DFT results

- PrRu2Ge2 (I4/mmm): r2SCAN DOS(E_F) 0.41 per eV per atom
- ScRu2Bi (Fm-3m): r2SCAN DOS(E_F) 0.048 per eV per atom
- MnRuRh4 (P4/mmm): r2SCAN DOS(E_F) 1.03 per eV per atom
- Ti6CrIr5 (Cmmm): r2SCAN DOS(E_F) 0.60 per eV per atom
- NaPdH2 (P4/mmm): r2SCAN DOS(E_F) 0.13 per eV per atom